First-principles data

Compound, Space group, System, Method, Result
K2LiPO4, C2/m, -, r²SCAN, volume 13.7 Å³ per atom
AuS2O6F2, P-1, -, r²SCAN+rVV10, average electron effective mass 13.00 m₀
BaSrZnAs2, Cmc21, p-type carriers, HSE06+SOC, "Seebeck coefficient (1e+18 cm⁻³ doping, 600 K) 538 uV/K; Seebeck coefficient (1e+19 cm⁻³ doping, 600 K) 344 uV/K; Seebeck coefficient (1e+20 cm⁻³ doping, 600 K) 178 uV/K; Seebeck coefficient (1e+21 cm⁻³ doping, 600 K) 65 uV/K"
Ca2Ir2Al, C2/c, -, r²SCAN, shear modulus G 38.1 GPa; Young modulus 100 GPa; Poisson ratio 0.32; mass density 7.83 g/cm^3; incompressibility K 90.1 GPa; Ranganathan–Ostoja-Starzewski anisotropy index 0.32
ScNi2P2, I4/mmm, -, r²SCAN, unscreened Drude plasma energy 4.10 eV; lowest unscreened intraband plasma energy over electric-field directions 3.91 eV; lowest volume plasmon energy Ep 19.51 eV; solar absorptance at zero transmittance 46 %; luminous transmittance of a 10 nm thick film 27 %; hyperbolic bandwidth 0.00 eV
Hf3ZrBi2P2, P3m1, "Ta atom occupying a Zr lattice site (Ta(Zr)), 1 out of 4", r²SCAN, density of states within about 0.4 eV of the Fermi energy 0.267 states/eV per atom
Sr2Pd12P7, P-3, -, r²SCAN, interband part of Im ε(ω) at a photon energy of 0.5 eV 46; interband part of Im ε(ω) at a photon energy of 0.75 eV 42; interband part of Im ε(ω) at a photon energy of 1 eV 40; interband part of Im ε(ω) at a photon energy of 1.25 eV 30; interband part of Im ε(ω) at a photon energy of 1.5 eV 27; interband part of Im ε(ω) at a photon energy of 2 eV 15
CdNi2TeO6, R3, (0001) surface, r²SCAN+U, E_surf 0.85 J/m^2